r²SCAN gives Ag2ZnSiSe4 (space group I-4) an energy offset between the first and second valence bands of 0.12 eV.

r²SCAN predicts that BaAg2ZrF8 (space group P2/m) has an energy offset between the first and second valence bands of 0.29 eV.

r²SCAN+rVV10 gives CsRb2I3 (space group P-3m1) an energy offset between the first and second valence bands of 0.00 eV.

r²SCAN+rVV10 gives SrYAgTe3 (space group Cmcm) an energy offset between the first and second valence bands of 0.00 eV.

r²SCAN+rVV10 predicts that Cs2TeI4Cl2 (space group I4/mmm) has an energy offset between the first and second valence bands of 0.60 eV.

r²SCAN+rVV10 gives Rb6Au2H3Br (space group C2/m) an energy offset between the first and second valence bands of 1.14 eV.

r²SCAN predicts that IrSi3As2 (space group P1) has an energy offset between the first and second valence bands of 0.40 eV.

r²SCAN+rVV10 predicts that Na(NH3)2Br (space group C2/c) has an energy offset between the first and second valence bands of 0.01 eV.